Calculated properties

Within r2SCAN+rVV10, TlTeF5(100) surface (space group Pnma, orthorhombic) is found to have a surface ionisation energy of 7.5 eV.
As2SeS2(110) surface (space group P21/c, monoclinic) (half a layer of S termination above As, half a layer of S, As, S, As, half a layer of S and Se, from the bulk band edges) was studied in HSE06, where its surface ionisation energy equals 6.0 eV.
Within r2SCAN+rVV10, Ba3Al2S6(010) surface (space group C2/c, monoclinic) (Ba termination above 2 S, from the bulk band edges) is found to have a surface ionisation energy of 4.0 eV.
Within r2SCAN+rVV10, Sr3Al2As4(001) surface (space group C2/c, monoclinic) (half a layer of Sr termination above AlAs, from the bulk band edges) is found to have a surface ionisation energy of 3.6 eV.
Ag2ZrTe3(40-1) surface (space group C2/m, monoclinic) (Te termination above half a layer of Ag and Te, from the bulk band edges) was studied in r2SCAN+rVV10, where its surface ionisation energy equals 5.0 eV.
The (010) surface of Cd2HgTe3 (space group Cmc21) (11.9 Å film) was studied in PBEsol, where its surface ionisation energy equals 5.1 eV.
Sr2Cu2ZrS5(010) surface (space group C2/m, monoclinic) (Sr2Cu2ZrS5 termination above Sr2Cu2ZrS5, from the bulk band edges) was studied in r2SCAN, where its surface ionisation energy equals 4.2 eV.
Within r2SCAN, TaPtAl(110) surface (space group F-43m, cubic) (TaPtAl termination above TaPtAl, from the bulk band edges) is found to have a surface ionisation energy of 4.9 eV.
Within HSE06, RbLiHgF6(11-20) surface (space group P312, trigonal) (thickness t = 10.8 Å) is found to have a surface ionisation energy of 8.8 eV.
Within HSE06, the (20-1) surface of Ba2Bi2O2Se3 (space group C2/m) (ending in Se over Bi, from the bulk band edges) is found to have a surface ionisation energy of 5.2 eV.
Ba7In2Se6F8(100) surface (space group C2/m, monoclinic) (Se termination above Se, BaIn, Ba, F, F and Se, from the bulk band edges) was studied in r2SCAN, where its surface ionisation energy equals 6.2 eV.
Ti2Pt2GaSb(101) surface (space group I-42d, tetragonal) (half a layer of Pt termination above TiSb, Pt and TiGa, from the bulk band edges) was studied in HSE06, where its surface ionisation energy equals 4.7 eV.
Within HSE06, Sr2CrN3(010) surface (space group P-1, triclinic) (Sr termination above N, from the bulk band edges) (remark: The ionisation energy lies outside the usual range, so it may be wrong) is found to have a surface ionisation energy of 1.8 eV.
Within HSE06, aluminum tantalate(110) surface (space group Pbcn, orthorhombic) (O termination above Al, from the bulk band edges) is found to have a surface ionisation energy of 8.6 eV.
Within HSE06, CaMg(AsO4)F(100) surface (space group C2/c, monoclinic) (O termination above O and CaMgAsF, from the bulk band edges) is found to have a surface ionisation energy of 8.7 eV.
Within HSE06, C28H28Cu2I2N6S2(001) surface (space group P-1, triclinic) (H (out of HS) termination above C, H, half a layer of H, C (out of CH2) and NI, from the bulk band edges) is found to have a surface ionisation energy of 5.7 eV.
PbSnPo2(11-20) surface (space group R-3m, rhombohedral) (thickness t = 9.2 Å) was studied in HSE06, where its surface ionisation energy equals 4.6 eV.
Within r2SCAN, Cs2Ga2Sb2O7(0001) surface (space group P-3m1, trigonal) is found to have a surface ionisation energy of 4.2 eV.
C8H8Br2CoN2S2(10-1) surface (space group C2/c, monoclinic) (Br termination above 2 H, from the bulk band edges) was studied in r2SCAN+rVV10, where its surface ionisation energy equals 6.0 eV.
Tl2Sn2S3(100) surface (space group C2/c, monoclinic) (half a layer of S termination above TlSn, from the bulk band edges) was studied in r2SCAN+rVV10, where its surface ionisation energy equals 5.1 eV.
Within r2SCAN, Ru2HfSi(110) surface (space group Fm-3m, cubic) (Ru2HfSi termination above Ru2HfSi, from the bulk band edges) is found to have a surface ionisation energy of 3.8 eV.
In2GaP2Sb(010) surface (space group Cm, monoclinic) (thickness t = 8.4 Å) was studied in optB88-vdW, where its surface ionisation energy equals 5.1 eV.
Within HSE06, the (10-11) surface of Na2Mn3Cl8 (space group R-3m) (ending in Cl over Cl and 2 Mn, from the bulk band edges) is found to have a surface ionisation energy of 7.7 eV.
Within TASK, GaAlAsSb(010) surface (space group Pmc21, orthorhombic) (thickness t = 7.2 Å) is found to have a surface ionisation energy of 4.8 eV.